- tetragonal FeRh12Ir3 in P4/mmm, no. 123: DFT-r2SCAN formation energy relative to the convex hull 20 meV per atom, E_coh 5.74 eV atom⁻¹, N(EF) 1.02 per eV per atom, bare linear specific-heat coefficient γb 38.6 mJ/(mol K²), density 14.11 g cm⁻³, E_form (SOC) -0.038 eV atom⁻¹
- monoclinic TiNb3In in C2/m, no. 12: DFT-r2SCAN formation energy relative to the convex hull 85 meV per atom, E_coh 5.31 eV atom⁻¹, N(EF) 0.81 per eV per atom, bare linear specific-heat coefficient γb 9.50 mJ/(mol K²), density 7.93 g cm⁻³
- rhombohedral Ba3Pt7Al2 in R-3m, no. 166: DFT-r2SCAN formation energy relative to the convex hull 1 meV per atom, E_coh 5.38 eV atom⁻¹, N(EF) 0.37 per eV per atom, bare linear specific-heat coefficient γb 10.4 mJ/(mol K²), density 12.44 g cm⁻³, E_form (SOC) -0.920 eV atom⁻¹
- hexagonal Zr5In3Ga in P63/mcm, no. 193, temperature: 2210, phases: both: DFT-r2SCAN enthalpy of fusion at 2210 K from ab initio molecular dynamics 295.2 kJ/mol, (V_liq − V_cryst)/V_cryst at T = 2210 K from ab initio MD 6.5 %, AIMD melt density at 2210 K 6.39 g cm⁻³, mean atomic diffusivity D in the liquid phase (AIMD, 2210 K) 3.4 10⁻⁵ cm²/s, electronic density of states at the Fermi level of the liquid at 2210 K from ab initio molecular dynamics 0.93 per eV and atom, volume of the crystal at 2210 K from ab initio molecular dynamics 23.60 Å³/atom
- YMnTe3 in P21/m: r2SCAN+rVV10 formation energy relative to the convex hull 76 meV per atom, E_coh 4.07 eV atom⁻¹, N(EF) 0.33 per eV per atom, bare linear specific-heat coefficient γb 3.90 mJ/(mol K²), density 6.21 g cm⁻³, E_form (SOC) -0.998 eV atom⁻¹
- non-crystalline Ti0.45Nb0.4Sc0.1Zr0.05O2.15: r2SCAN+rVV10 (remark: a learned potential made the glass) vibrational entropy at 300 K 2.19 k_B per atom, zero-point vibrational energy (ZPVE) 72.8 meV per atom
- cubic Zn4B6O12S in I-43m, no. 217: DFT-r2SCAN molar heat capacity at constant volume at 50 K 32 J/(mol K), molar heat capacity at constant volume at 100 K 108 J/(mol K), molar heat capacity at constant volume at 200 K 230 J/(mol K), molar heat capacity at constant volume at 298 K 327 J/(mol K), molar heat capacity at constant volume at 600 K 476 J/(mol K), molar heat capacity at constant volume at 1000 K 534 J/(mol K)
- tetragonal Sc3Ag2Zn in P4/mmm, no. 123: DFT-r2SCAN formation energy relative to the convex hull 0.0 meV per atom, E_coh 3.53 eV atom⁻¹, N(EF) 0.69 per eV per atom, bare linear specific-heat coefficient γb 9.84 mJ/(mol K²), density 5.93 g cm⁻³
- Al2SbTe4 in P4/nnc: r2SCAN+rVV10 molar heat capacity at constant volume at 50 K 77.7 J/(mol K), molar heat capacity at constant volume at 100 K 121.1 J/(mol K), molar heat capacity at constant volume at 200 K 154.7 J/(mol K), molar heat capacity at constant volume at 298 K 164.5 J/(mol K), molar heat capacity at constant volume at 600 K 172.2 J/(mol K), molar heat capacity at constant volume at 1000 K 173.6 J/(mol K)
- tetragonal Ag2InGaSe4 in I-4, no. 82: r2SCAN+rVV10, harmonic highest frequency in the r²SCAN phonon dispersion 256 cm⁻¹, r2SCAN vibrational entropy at 298 K 341.6 J/(mol K), frequency of the leading phonon instability in r²SCAN (negative, 0 if no mode is unstable) 0 cm⁻¹, single-axis r.m.s. atomic displacement √⟨u²⟩ of Ag at T = 0 K (r2SCAN meta-GGA) 0.0575 angstrom, mean vibration frequency of silver atoms with the r²SCAN meta-GGA 74 cm⁻¹, average Ag force constant (r2SCAN+vdW) 50 N/m
- orthorhombic Mg2Zr3PdPt2Al in Amm2, no. 38: DFT-r2SCAN formation energy relative to the convex hull 19 meV per atom, E_coh 5.22 eV atom⁻¹, N(EF) 0.55 per eV per atom, bare linear specific-heat coefficient γb 11.79 mJ/(mol K²), density 8.42 g cm⁻³, E_form (SOC) -0.826 eV atom⁻¹
- orthorhombic LaPd2As2 in Fmmm, no. 69: DFT-PBEsol mean linear expansion coefficient α at room temperature 15.72 10⁻⁶/K, mode-averaged Grüneisen parameter at room temperature 2.644, constant-pressure heat capacity (Cp) at room temperature 126.05 J/(mol K), third-law entropy at 298.15 K 209.70 J/(mol K)
- rhombohedral Na2MnInCl6 in R3, no. 146: r2SCAN+U+rVV10 formation energy relative to the convex hull 86 meV per atom, N(EF) 0.04 per eV per atom, bare linear specific-heat coefficient γb 1.0 mJ/(mol K²), density 2.94 g cm⁻³
- rhombohedral Ba3LaRhO6 in R-3c, no. 167: DFT-r2SCAN molar heat capacity at constant volume at 50 K 58 J/(mol K), molar heat capacity at constant volume at 100 K 126 J/(mol K), molar heat capacity at constant volume at 200 K 206 J/(mol K), molar heat capacity at constant volume at 298 K 238 J/(mol K), molar heat capacity at constant volume at 600 K 264 J/(mol K), molar heat capacity at constant volume at 1000 K 271 J/(mol K)
- monoclinic Ag2Au3Al2 in C2/m, no. 12: DFT-r2SCAN formation energy relative to the convex hull 101 meV per atom, E_coh 3.48 eV atom⁻¹, N(EF) 0.26 per eV per atom, bare linear specific-heat coefficient γb 4.20 mJ/(mol K²), density 11.73 g cm⁻³, E_form (SOC) -0.179 eV atom⁻¹
- SrYAgIn in F-43m: DFT-r2SCAN formation energy relative to the convex hull 86 meV per atom, E_coh 3.17 eV atom⁻¹, N(EF) 0.71 per eV per atom, bare linear specific-heat coefficient γb 6.72 mJ/(mol K²), density 5.91 g cm⁻³